## GaAs (gallium monoarsenide) in P6_3/mmc
MS1 results
volume of the conventional unit cell (Z = 2): 76.00 Å³

## FeErC2 in Amm2
r2SCAN results
conventional cell volume: 95.52 Å³
number of formula units Z: 2

## ordered GeTe0.25Se0.75 in Pm-3m
r2SCAN+rVV10 results
unit cell volume: 183.5 Å³
number of atoms in the cell: 8

## B2 PtTi in Pm-3m
PBEsol results
unit cell volume (Z = 1): 30.92 Å³
volume per atom: 15.46 Å³

## Fe7Ge3 in R-3m
PBEsol results
volume of the conventional unit cell (hexagonal axes): 336.0 Å³
number of atoms in the cell: 30
volume per atom: 11.20 Å³

## La5Si3N in I4/mcm
r2SCAN results
volume of the conventional unit cell: 954.0 Å³
number of atoms in the cell: 36

## TcAlN2 in P-4m2
r2SCAN results
volume of the conventional unit cell: 44.08 Å³
number of formula units Z: 1

## zircon-type BTaO4
PBEsol results
cell volume V (24 atoms): 211.9 Å³

## β-diarsenic tritelluride
r2SCAN+D3(BJ) results
remark: doubtful: two programs disagree under rVV10
unit cell volume (hexagonal axes, 15 atoms): 420.6 Å³

## ZnCdSe2 in P3m1
Stillinger-Weber (force field) results
cell volume: 200.6 Å³
number of formula units Z: 2

## Al3YB2 in P6/mmm
PBEsol results
cell volume (Z = 1): 82.44 Å³

## HgRb2Se2 in Ibam
r2SCAN+rVV10 results
cell volume V (20 atoms): 696.0 Å³